Computed values

Ba3SnTeS4 (Cmcm), point defect Va(Te)
functional: DD-RSH-CAM
remark: further charges may be stable
(0/2+) defect level above the top of the valence band: 1.25 eV
(0/2+) defect level below the bottom of the conduction band: 2.12 eV

CdGaON (Pca21), O vacancy
functional: r2SCAN with HSE06 band edges
remark: further charges may be stable
(0/2+) defect level above the top of the valence band: 0.93 eV
(0/2+) defect level below the bottom of the conduction band: 0.73 eV

Sc3GaO6 (R-3), point defect Va(Sc)
functional: r2SCAN with HSE06 band edges
(3-/2-) defect level above the top of the valence band: 2.10 eV
(3-/2-) defect level below the bottom of the conduction band: 4.16 eV

β-silicon nitride (P6_3/m), point defect Au(Si)
functional: DD-RSH-CAM
(0/+) defect level above the top of the valence band: 1.07 eV
(0/+) defect level below the bottom of the conduction band: 5.85 eV
(-/0) defect level above the top of the valence band: 1.85 eV
(-/0) defect level below the bottom of the conduction band: 5.07 eV
(2-/-) defect level above the top of the valence band: 2.75 eV
(2-/-) defect level below the bottom of the conduction band: 4.16 eV

HgCd3Cl8 (R-3m), Cl vacancy, site 18h at 0.16 0.84 0.58
functional: DD-RSH-CAM
(-/+) defect level above the top of the valence band: 3.55 eV
(-/+) defect level below the bottom of the conduction band: 1.87 eV

monoclinic zirconia, nearest-neighbor C(O)–Si(Zr) pair
functional: HSE06
(3+/4+) defect level above the top of the valence band: 2.78 eV
(3+/4+) defect level below the bottom of the conduction band: 2.43 eV
(2+/3+) defect level above the top of the valence band: 2.81 eV
(2+/3+) defect level below the bottom of the conduction band: 2.40 eV
(2-/2+) defect level above the top of the valence band: 3.44 eV
(2-/2+) defect level below the bottom of the conduction band: 1.77 eV

copper aluminum disulfide (P-4m2), point defect Va(S)
functional: r2SCAN with HSE06 band edges
(0/2+) defect level above the top of the valence band: 0.39 eV
(0/2+) defect level below the bottom of the conduction band: 2.37 eV
(-/0) defect level above the top of the valence band: 1.74 eV
(-/0) defect level below the bottom of the conduction band: 1.02 eV

lithium calcium germanate (I-42m), point defect Ni(Li)
functional: DD-RSH-CAM
(+/3+) defect level above the top of the valence band: 0.53 eV
(+/3+) defect level below the bottom of the conduction band: 7.66 eV
(0/+) defect level above the top of the valence band: 6.22 eV
(0/+) defect level below the bottom of the conduction band: 1.97 eV

gallium nitride, nearest-neighbor C(N)–C(N) pair
functional: HSE06
(-/2+) defect level above the top of the valence band: 1.04 eV
(-/2+) defect level below the bottom of the conduction band: 2.16 eV
(2-/-) defect level above the top of the valence band: 1.69 eV
(2-/-) defect level below the bottom of the conduction band: 1.51 eV

ZnGa2O4 (Imma), Si on Ga's site, site 4e at 0 0.25 0.63
functional: HSE06
(0/+) defect level above the top of the valence band: 3.34 eV
(0/+) defect level below the bottom of the conduction band: 0.03 eV

TlNdS2 (R-3m), point defect Nd(i)
functional: r2SCAN+rVV10 with HSE06 band edges
remark: 4f levels left out
(2+/3+) defect level above the top of the valence band: 1.06 eV

orthorhombic antimony selenide, point defect Mg(Sb), Wyckoff 4c, x = 0.03, y = 0.25, z = 0.17
functional: r2SCAN+rVV10 with HSE06 band edges
(-/+) defect level above the top of the valence band: 0.29 eV
(-/+) defect level below the bottom of the conduction band: 1.12 eV

Ga3AlN4 (P-43m), point defect Va(N)
functional: r2SCAN with HSE06 band edges
(-/0) defect level above the top of the valence band: 3.56 eV
(-/0) defect level below the bottom of the conduction band: 0.07 eV

BaTiO3 (C2221), Sm on Ba's site, site 8c at 0.01 0.33 0.1
functional: HSE06
remark: further charges may be stable; 4f levels left out
(0/+) defect level above the top of the valence band: 3.47 eV
(0/+) defect level below the bottom of the conduction band: 0.14 eV

GaAlP2 (I-42d), Si on Al's site
functional: HSE06
(0/+) defect level above the top of the valence band: 2.24 eV
(0/+) defect level below the bottom of the conduction band: 0.05 eV

InAl3P4 (P-43m), point defect Va(P)
functional: DD-RSH-CAM
(2-/-) defect level above the top of the valence band: 2.49 eV
(2-/-) defect level below the bottom of the conduction band: 0.07 eV

monoclinic HfO2 (P21/c), Mg on Hf's site next to interstitial H
functional: r2SCAN
(3-/-) defect level above the top of the valence band: 3.89 eV

GaAlN2 (Pmc2_1), point defect H(i)
functional: DD-RSH-CAM
(-/+) defect level above the top of the valence band: 3.60 eV
(-/+) defect level below the bottom of the conduction band: 1.43 eV

Cu2GaAlSe2S2 (C2), interstitial H
functional: r2SCAN with HSE06 band edges
(0/+) defect level above the top of the valence band: 1.05 eV
(0/+) defect level below the bottom of the conduction band: 1.12 eV
(-/0) defect level above the top of the valence band: 1.16 eV
(-/0) defect level below the bottom of the conduction band: 1.01 eV

lanthanum oxyselenide (P-3m1), point defect N(O)
functional: r2SCAN with HSE06 band edges
(-/0) defect level above the top of the valence band: 0.82 eV
(-/0) defect level below the bottom of the conduction band: 2.56 eV

Ba2Bi2O5 (P2_1/c), point defect Bi(i)
functional: HSE06
(+/3+) defect level above the top of the valence band: 1.72 eV
(+/3+) defect level below the bottom of the conduction band: 1.28 eV

Ba4Nb2TeO12 (R3m), point defect N(O), Wyckoff position 9b at (0.17, 0.83, 0.33)
functional: DD-RSH-CAM
remark: further charges may be stable
(+/2+) defect level above the top of the valence band: 2.21 eV
(+/2+) defect level below the bottom of the conduction band: 3.45 eV
(0/+) defect level above the top of the valence band: 2.25 eV
(0/+) defect level below the bottom of the conduction band: 3.41 eV

cubic Sc2O3 (Ia-3), Si on Sc's site
functional: r2SCAN
(-/+) defect level above the top of the valence band: 4.31 eV

Ba7Zr(BO3)6 (R-3), Nb on Zr's site
functional: HSE06
(0/+) defect level above the top of the valence band: 3.05 eV
(0/+) defect level below the bottom of the conduction band: 2.70 eV
(-/0) defect level above the top of the valence band: 3.99 eV
(-/0) defect level below the bottom of the conduction band: 1.75 eV